DFT results

Within GAM, BaCuSn2 (space group R-3m) is found to have a volume of the conventional unit cell (hexagonal axes, Z = 3) of 364.8 Å³.
tetragonal Pt2FeMn (space group P4/mmm, No. 123) was studied in MACE-MPA-0 (machine-learned potential) (remark: not the ground state), where its cell volume (4 atoms) equals 57.41 Å³.
cubic Tl2LaBa (space group Fm-3m, No. 225) was studied in r2SCAN+rVV10, where its cell volume V equals 544.5 Å³ and its number of formula units Z equals 4.
orthorhombic SnSrO3 (space group Pnma, No. 62) was studied in MACE-MPA-0 (machine-learned potential), where its conventional cell volume (20 atoms) equals 274.3 Å³ and its volume per atom equals 13.72 Å³.
Within PET-OMat-S (machine-learned potential), rhombohedral ZnPd3CuHf (space group R3m, No. 160) is found to have a cell volume (hexagonal axes) of 286.9 Å³ and a number of atoms in the cell of 18.
cinnabar-type CdTe (space group P3121) was studied in Stillinger-Weber (force field), where its cell volume (Z = 3) equals 195.0 Å³.
monoclinic Zn2Rh3Sc2 (space group C2/m, No. 12) was studied in r2SCAN, where its conventional cell volume equals 218.5 Å³, its number of formula units Z equals 2 and its volume per atom equals 15.61 Å³.
rock-salt KH was studied in PBEsol, where its unit cell volume (Z = 4) equals 176.0 Å³ and its volume per atom equals 22.00 Å³.
Within r2SCAN+rVV10, monoclinic OsOF4 (space group P21/c, No. 14) is found to have a volume of the unit cell (24 atoms) of 317.8 Å³.
tetragonal PdRb2Cl4 (space group P4/mmm, No. 123) was studied in PBEsol, where its unit-cell volume (7 atoms) equals 220.0 Å³.
triclinic Bi2GeS5 (space group P-1, No. 2) was studied in r2SCAN+rVV10, where its volume of the unit cell (16 atoms) equals 410.9 Å³.
hexagonal PdRu3Fe4 (space group P-6m2, No. 187) was studied in r2SCAN, where its cell volume V equals 105.3 Å³ and its number of formula units Z equals 1.
Within HSE06, tetragonal Y3O4Br (space group P4/mmm, No. 123) is found to have a cell volume (Z = 1) of 138.1 Å³.
Within PBEsol, cubic Co2Hf (space group Fd-3m, No. 227) is found to have a unit cell volume (24 atoms) of 308.8 Å³.
Within r2SCAN, orthorhombic MoVC (space group Pmn21, No. 31) is found to have a cell volume V (6 atoms) of 69.36 Å³ and a volume per atom of 11.56 Å³.
Within r2SCAN, cubic Ni2TiMg3 (space group Fd-3m, No. 227) is found to have a volume of the unit cell (Z = 16) of 1546 Å³ and a volume per atom of 16.10 Å³.
Within PET-MAD-S 1.6 (machine-learned potential), cubic Au2Li (space group Fd-3m, No. 227) is found to have a volume of the conventional unit cell (24 atoms) of 458.9 Å³.
Within r2SCAN0, monoclinic BiCsGeS4 (space group P21/c, No. 14) is found to have a unit cell volume of 835.8 Å³ and a number of atoms in the cell of 28.
Within PET-OMat-S (machine-learned potential), MgIn2SnN4 (space group I-42m) is found to have a unit cell volume of 243.5 Å³ and a number of atoms in the cell of 16.
Within r2SCAN+U, NaBa7Fe2Ti3Nb3O24 (space group R3m) is found to have a conventional cell volume (hexagonal axes) of 1574 Å³, a number of atoms in the cell of 120 and a volume per atom of 13.12 Å³.
tetragonal Sn4Mn3PdY2 (space group P-4m2, No. 115) was studied in HSE12, where its unit cell volume equals 235.3 Å³ and its number of formula units Z equals 1.
Within r2SCAN, U2TiC2 (space group P2/c) is found to have a unit cell volume of 558.0 Å³ and a number of formula units Z of 8.
orthorhombic WTiO5 (space group Pmn21, No. 31) was studied in PBE, where its unit cell volume equals 189.5 Å³ and its number of atoms in the cell equals 14.
Within r2SCAN+rVV10, orthorhombic GaCO3F (space group Pna21, No. 33) is found to have a volume of the unit cell of 293.8 Å³ and a number of formula units Z of 4.